When Be5Au on an AlN(0001) substrate is calculated with r2SCAN with HSE06 band edges (remark: this method failed its lab check), the ΦBn is 2.95 eV and the ΦBp is 2.66 eV.